Calculated properties

MnBr2 (R-3m, #166) by r2SCAN+U+rVV10 and HSE06 -> high-frequency relative permittivity 3.65, ionic part of the relative permittivity 3.51, index of refraction 1.91, optical birefringence 0.154, reflectance in the transparent region below the gap 0.098, αe 9.05 Å³ per formula unit
Tl2ThSnS4 (P2/m) by PBEsol (remark: without LO-TO splitting) -> highest-frequency Γ mode without LO–TO splitting 283 cm⁻¹
FeSiO3 (Pmma, #51) by r2SCAN+rVV10 -> volumetric mass density 3.609 g cm⁻³, nearest-neighbor distance averaged over all atoms 1.701 Å, length of lattice vector a 9.932 Å, unit cell dimension b 2.883 Å, lattice constant c 4.240 Å, average distance from the Fe site to its 4 nearest neighbors 1.973 Å; vs expt.: FeSiO3 (ferrosilite, Pbca): density 3.99 g/cm³
Ce2WN4 (I4/mmm) by r²SCAN -> N(EF) 0.54 per eV per atom